DFT results

crystal & space group & functional & r2SCAN electron-phonon coupling constant λ at a doping of 0.05 electrons per atom & logarithmic average phonon frequency ω_log at a doping of 0.05 electrons per atom in r2SCAN [meV] & Tc (anisotropic, r2SCAN, 0.05 e⁻/atom doping) [K] & r2SCAN-calculated critical temperature for superconductivity at an electron doping level of 0.05 per atom [K] \\
\hline
SiS2 & P21/c & r²SCAN & 1.02 & 16.1 & 13.8 & 13.3 \\